| formula | symmetry | functional | result |
|---|---|---|---|
| AuGaPAs | P3m1 | PW91 | unit cell volume 91.56 Å³; number of atoms in the cell 4 |
| Ga4N3P | P-43m | DFT (PBEsol) | unit cell volume 106.7 Å³; number of atoms in the cell 8 |
| alpha-CdSO4 | Pmn21 | hybrid DFT (HSE06) | unit cell volume (12 atoms) 151.4 Å³ |
| InAlB2N4 | R3m | PET-OMAD-S (machine-learned potential) | unit cell volume (hexagonal axes) 221.5 Å³; number of atoms in the cell 24 |